Computed values

We ran r2SCAN+U+rVV10 on MgVBr₄ (magnesium vanadium bromide) (P2/m, monoclinic) and found that its average on-site plus induced spin moment μ_s per V is 3 μB.

We ran r2SCAN on Cs₃NaHg₂F₉ (cesium sodium mercury fluoride) (P3̄m1, trigonal) and found that its average on-site plus induced spin moment μ_s per Hg is 0.34 μB.

When BaNiF₅ (barium nickel fluoride) (P2₁2₁2₁, orthorhombic) is calculated with r2SCAN+U, the average on-site plus induced spin moment μ_s per Ni is 1 μB.

We ran r2SCAN+U on InMoO₄ (indium molybdenum oxide) (Cmmm, orthorhombic) and found that its average on-site plus induced spin moment μ_s per Mo is 1 μB.

When double perovskite RuTmBa₂O₆ is calculated with r2SCAN, the average on-site plus induced spin moment μ_s per Ru is 2.89 μB.

We ran r2SCAN on Sc2MnInC (P4/mmm) and found that its average on-site plus induced spin moment μ_s per Mn is 3.19 μB.

When Co₂SbTe (P6̄m2, hexagonal) is calculated with r2SCAN, the average on-site plus induced spin moment μ_s per Co is 1.33 μB.

We ran r2SCAN+rVV10 on ReTl₂Cl₅F (I4mm, tetragonal) and found that its average on-site plus induced spin moment μ_s per Re is 3 μB.

We ran r2SCAN+U on A-site-ordered perovskite Cr₄Mn₃LaO₁₂ and found that its average on-site plus induced spin moment μ_s per Mn is 4 μB and its average on-site plus induced spin moment μ_s per Cr is 3 μB.

When NaLi₃MnH₆ (sodium lithium manganese hydride) (R3̄m, rhombohedral) is calculated with r2SCAN, the average on-site plus induced spin moment μ_s per Mn is 1 μB.

When FrMnMo2O8 (C2/m) is calculated with r2SCAN+U, the average on-site plus induced spin moment μ_s per Mn is 4 μB.

We ran r2SCAN+U on FeInCrF6 (C2) and found that its average on-site plus induced spin moment μ_s per Fe is 4 μB and its average on-site plus induced spin moment μ_s per Cr is 3 μB.

We ran r2SCAN on VPN₃ (Amm2, orthorhombic) and found that its average on-site plus induced spin moment μ_s per V is 0.90 μB.

When the Y-Cr-Fe compound Y₂CrFe (R3m, rhombohedral) is calculated with r2SCAN, the average on-site plus induced spin moment μ_s per Cr is 2.63 μB and the average on-site plus induced spin moment μ_s per Fe is 1.75 μB.

We ran r2SCAN+U on LuCrO4 (I4122) and found that its average on-site plus induced spin moment μ_s per Cr is 1 μB.

When Na3VP3O9N (P213) is calculated with r2SCAN+U, the average on-site plus induced spin moment μ_s per V is 2 μB.